[r²SCAN] Mn5FeGe3 in P63/mcm: orbital-resolved DOS at E_F for Mn 3d (eV⁻¹ per Mn atom) = 0.70, orbital-resolved DOS at E_F for Fe 3d (eV⁻¹ per Fe atom) = 0.64, orbital-resolved DOS at E_F for Ge 4s (eV⁻¹ per Ge atom) = 0.032, orbital-resolved DOS at E_F for Ge 4p (eV⁻¹ per Ge atom) = 0.20
[HSE06+D3(BJ)] C20H14N2O8 in P-1: computed direct band gap = 2.242 eV
[r²SCAN] SrSiH in R-3m: worst-axis ρ_0λ = 352 ×10⁻¹⁶ Ω m²
[r²SCAN] Cu3Pd3S8 in R-3m, No. 166: DOS at E_F = 0.42 per eV per atom
[r²SCAN] CaInAlS4 in Cmcm, No. 63: Ca a-axis RMS displacement at 298 K = 0.120 Å, b-axis RMS displacement of Ca at 298 K = 0.110 Å, root-mean-square displacement of calcium along the c axis at 298 K = 0.105 Å, In a-axis RMS displacement at 298 K = 0.134 Å, b-axis RMS displacement of In at 298 K = 0.101 Å, root-mean-square displacement of indium along the c axis at 298 K = 0.112 Å
[r²SCAN] CdSn2As2 in R-3m, No. 166, +1.5% shear strain between [11-20] and [1-100]: lowest q = 0 optical phonon frequency ν_opt (minus sign if imaginary) = 60.09 cm^-1
[r²SCAN+rVV10] C9H8BrNO2 in P-1, No. 2: elastic constant C11 = 23.5 GPa, elastic constant C12 = 8.0 GPa, elastic constant C13 = 21.8 GPa, elastic constant C22 = 16.2 GPa, elastic constant C23 = 6.2 GPa, elastic constant C33 = 34.6 GPa
[r²SCAN] HfTi4Rh in C2/m, No. 12: orbital-resolved DOS at E_F for Hf 5d (eV⁻¹ per Hf atom) = 0.48, orbital-resolved DOS at E_F for Ti 3d (eV⁻¹ per Ti atom) = 0.84, orbital-resolved DOS at E_F for Rh 4d (eV⁻¹ per Rh atom) = 0.17